First-principles data

r2SCAN+rVV10 predicts that orthorhombic CdHg₂S₃ (Cmc2₁) has a modulus of rigidity of 14 GPa and a Young's modulus of 39 GPa.
r2SCAN+rVV10 gives monoclinic USc₂Na₂Se₆ (C2/m) a net magnetic moment μ of 0.00 Bohr magnetons per atom.
r2SCAN shifted to the HSE06 gap gives monoclinic CdRb₃B₅O₁₀ (P2₁/c) a direct absorption onset at α = 1 μm⁻¹ of 5.75 eV, a calculated absorption onset relative to the band gap of 0.25 eV, a direct absorption onset at α = 10 μm⁻¹ of 6.85 eV, a direct-transition absorption coefficient α(589 nm) of 0.00 per μm and an ideal solar cell efficiency for a 0.5 μm thick absorber with direct absorption only of 0.0 %.
r²SCAN predicts that hexagonal AlPd₂Y (P6₃/mmc) has an incompressibility of 113 GPa.